Formula & Space group & Case & Theory & Remark & Result \\
\hline
rhombohedral Li3KB4O8 & R-3, no. 148 & - & r2SCAN & - & number of electrons in occupied 3p states per K atom 6.0; occupied K 3p band center relative to the valence band maximum -11.27 eV; number of electrons in occupied 2p states per B atom 1.1; occupied B 2p band center relative to the valence band maximum -4.92 eV; number of electrons in occupied 2p states per O atom 5.0; occupied O 2p band center relative to the valence band maximum -2.71 eV \\
Be(0001) [P6_3/mmc]/MgO(100) [Fm-3m] interface & - & - & r2SCAN+rVV10 & this method failed a lab check: work of separation & separation work 0.653 J/m² \\
tetragonal OsLuSi3 & I4mm, no. 107 & spin-orbit: if heavy & Eliashberg theory (on r2SCAN's linear response, with PBEsol's spin-orbit correction) & - & coherence length ξ of the defect-free superconductor from r2SCAN, with any correction for spin-orbit interaction 98 nm; r2SCAN pairing gap variation over the Fermi surface, with spin-orbit correction if any 45 %; product λ⟨ω²⟩ of EPC constant and mean square phonon frequency in r2SCAN, with any SOC correction 386 meV² \\
triclinic C22H4F8O2 & P-1, no. 2 & - & r2SCAN+rVV10 & - & energy above the convex hull 296 meV per atom; crystal binding energy relative to isolated atoms 5.80 eV atom⁻¹; mass density 2.03 g cm⁻³ \\
triclinic AsTeS2 & P1, no. 1 & - & rVV10 & - & E_f -0.10 eV atom⁻¹ \\
monoclinic Al5As3S3 & Cm, no. 8 & temperature: 300, grain: 1 & r2SCAN & - & maximum directional lattice thermal conductivity at 300 K from the Boltzmann transport equation with r2SCAN 22.55 W/m-K; isotopically pure average lattice thermal conductivity at 300 K (r2SCAN, BTE) 20.65 W/m-K; four-phonon scattering rate of heat-carrying phonons normalized to their total rate at 300 K (Boltzmann equation, r2SCAN functional) 6.6 %; mean free path above which phonons carry half of the heat at 300 K (Boltzmann transport, r²SCAN) 219.4 nm; aa component of the lattice thermal conductivity tensor at 300 K (BTE with r2SCAN force constants) 21.86 W/m-K; κph(300 K) parallel to b from the Peierls–Boltzmann equation at the r²SCAN level 18.15 W/m-K \\
C15 Ni2Hf(311) surface & Fd-3m, no. 227 & no spin & PBEsol & - & surface formation energy 2.40 J/m² \\
tetragonal Yb2Rb2SbAs & P4mm, no. 99 & 121Sb Mössbauer spectrum & r2SCAN+rVV10 & - & isomeric shift of Sb referred to InSb 1.39 mm/s; e²qQ for Sb -3.05 mm/s; electric field gradient (EFG) Vzz at antimony nuclei 6.95 ×10²¹ V/m²; EFG asymmetry parameter η at the Sb site 0.00 \\